r2SCAN gives ScO2 (C2/m) a depth of the in-gap state of the self-trapped hole of 1.65 eV and a STH binding energy of 0.615 eV.